First-principles data

According to r2SCAN+U, Cu2Cl3 (Cc) has a per-atom electron population of the occupied Cu(3d) states of 9.6, a band center ε_3d − E_VBM of occupied Cu states of -2.63 eV, a per-atom electron population of the occupied Cl(3p) states of 5.5 and a band center ε_3p − E_VBM of occupied Cl states of -3.10 eV.
According to r2SCAN+rVV10, RbNi2Te3 (P-3m1) has a per-atom electron population of the occupied Te(5p) states of 4.5 and a band center ε_5p − E_VBM of occupied Te states of -3.18 eV.
According to r2SCAN, MgAg4Au (C2/m) has a per-atom electron population of the occupied Ag(4d) states of 9.9, an EF-referenced center of mass of the occupied Ag 4d partial DOS of -4.97 eV, a per-atom electron population of the occupied Au(5d) states of 9.8 and an EF-referenced center of mass of the occupied Au 5d partial DOS of -4.55 eV.
At the r2SCAN level, intermetallic Sr2Pd3ZnGa4 (P-4m2) shows a per-atom electron population of the occupied Ga(4p) states of 2.4 and an EF-referenced center of mass of the occupied Ga 4p partial DOS of -2.57 eV.
At the r2SCAN level, the cesium niobium molybdenum oxide CsNbMoO6 (P3) shows a per-atom electron population of the occupied O(2p) states of 4.8 and a band center ε_2p − E_VBM of occupied O states of -1.91 eV.
At the r2SCAN+U level, YbNiO3 (P21/c) shows a per-atom electron population of the occupied Yb(5d) states of 1.1, a band center ε_5d − E_VBM of occupied Yb states of -3.74 eV, a per-atom electron population of the occupied Yb(4f) states of 13, a band center ε_4f − E_VBM of occupied Yb states of -1.75 eV, a per-atom electron population of the occupied Ni(3d) states of 8.1 and a band center ε_3d − E_VBM of occupied Ni states of -3.69 eV.
At the r2SCAN+rVV10 level, Sn3(BF4)F5 (P21/c) shows a per-atom electron population of the occupied F(2p) states of 5.6 and a band center ε_2p − E_VBM of occupied F states of -4.21 eV.
At the r2SCAN level, the calcium magnesium palladium antimonide Ca2MgPd4Sb3 (P-4m2) shows a per-atom electron population of the occupied Pd(4d) states of 9.5, an EF-referenced center of mass of the occupied Pd 4d partial DOS of -3.35 eV, a per-atom electron population of the occupied Sb(5s) states of 1.6, an EF-referenced center of mass of the occupied Sb 5s partial DOS of -9.96 eV, a per-atom electron population of the occupied Sb(5p) states of 4.0 and an EF-referenced center of mass of the occupied Sb 5p partial DOS of -3.37 eV.